MgZn2-type Ru2Zr by r²SCAN => conventional cell volume 196.7 Å³, number of formula units Z 4
GaAlF6 (space group R-3) by r²SCAN => unit cell volume (hexagonal axes) 266.4 Å³, number of formula units Z 3, volume per atom 11.10 Å³
Zr3N4 (trizirconium tetranitride) (space group I-43d, No. 220) by r²SCAN => cell volume V (28 atoms) 444.8 Å³
InP (indium(III) phosphide) by vdW-DF2 => volume of the unit cell (8 atoms) 231.9 Å³
CO2 (carbon dioxide) (space group Cmce, No. 64) by r²SCAN+rVV10 (remark: doubtful) => unit cell volume (Z = 4) 161.7 Å³
SnBa3N (space group P6_3/mmc, No. 194) by r²SCAN => conventional cell volume (10 atoms) 345.0 Å³, volume per atom 34.50 Å³
NbTaLi2O6 (space group R3, No. 146) by GGA-PBE => unit cell volume (hexagonal axes) 325.2 Å³, number of formula units Z 3
ordered FeSi1.75Ge0.25 (space group Imm2, No. 44) by HSE => conventional cell volume 346.3 Å³, number of atoms in the cell 24, volume per atom 14.43 Å³